First-principles data

r²SCAN run on AlAs finished: unit-cell volume (8 atoms) = 183.6 Å³
CHGNet 0.3.0 (machine-learned potential) run on corundum-type In2O3 finished: volume of the unit cell (hexagonal axes) = 397.7 Å³, number of atoms in the cell = 30
PET-OMAD-S (machine-learned potential) run on LuAlO3 [P21/m] finished: cell volume V (Z = 2) = 130.6 Å³
r²SCAN run on Cd3Se2Te [P63mc] finished: cell volume (Z = 2) = 371.7 Å³, volume per atom = 30.97 Å³
HSEsol run on MgYPd2 [P4/mmm] finished: unit-cell volume = 73.30 Å³, number of formula units Z = 1, volume per atom = 18.33 Å³
PET-OMat-S (machine-learned potential) run on Rh2In3 [P-3m1] finished: unit cell volume = 98.59 Å³, number of atoms in the cell = 5
r²SCAN run on rocksalt ZnO finished: unit cell volume = 77.68 Å³, number of atoms in the cell = 8
HSE03 run on Tl3AsSe3 [R3m] finished: volume of the unit cell (hexagonal axes) = 649.2 Å³, number of atoms in the cell = 21
PBE run on HfNbC2 [Pmmm] finished: unit cell volume = 47.40 Å³, number of formula units Z = 1
r2SCAN0 run on K [Im-3m] finished: conventional cell volume = 153.9 Å³, number of atoms in the cell = 2
optB88-vdW run on UPt4Sn [F-43m] finished: volume of the conventional unit cell = 450.9 Å³, number of formula units Z = 4
PBEsol run on Ag8Ga3 [C2/m] finished: conventional cell volume (22 atoms) = 360.2 Å³
MACE-MPA-0 (machine-learned potential) run on cubic perovskite BaNbO3 [Pm-3m] finished: cell volume V = 71.52 Å³, number of formula units Z = 1, volume per atom = 14.30 Å³
r2SCAN+rVV10 run on Rb2Te2 [Pbam] finished: cell volume (Z = 2) = 310.8 Å³, volume per atom = 38.85 Å³
r²SCAN run on Li3Lu(BO3)2 [P-3] finished: volume of the conventional unit cell (12 atoms) = 119.9 Å³, volume per atom = 9.990 Å³
PBEsol run on GdNiGe [P63/mmc] finished: conventional cell volume = 108.3 Å³, number of formula units Z = 2, volume per atom = 18.06 Å³